First-principles data

Within PBEsol, Co2PtAl4 (Cm) is found to have a unit cell volume of 181.4 Å³ and a number of atoms in the cell of 14.
Within PET-MAD-S 1.6 (machine-learned potential), L12 AuCu3 (Pm-3m) is found to have a unit cell volume of 52.49 Å³ and a number of formula units Z of 1.
Within r²SCAN, BaMg2Sb2 (P-3m1) is found to have a cell volume V (5 atoms) of 163.6 Å³.
magnesium aluminum oxide (R3m) was studied in rigid-ion Morse (force field), where its unit-cell volume (hexagonal axes, 42 atoms) equals 389.7 Å³.